BiSb3Te6 (space group R-3m) was studied in HSE06+SOC, where its undoped Seebeck coefficient (a, 300 K) equals 5 μV/K, its undoped Seebeck coefficient (a, 600 K) equals 16 μV/K, its undoped Seebeck coefficient (a, 900 K) equals 9 μV/K, its undoped Seebeck coefficient (c, 300 K) equals 343 μV/K, its undoped Seebeck coefficient (c, 600 K) equals 310 μV/K and its undoped Seebeck coefficient (c, 900 K) equals 252 μV/K.
Within r2SCAN+SOC, sodium barium palladium hydride (NaBaPdH3) (space group P63/mmc) is found to have a undoped Seebeck coefficient (900 K) of -378 μV/K.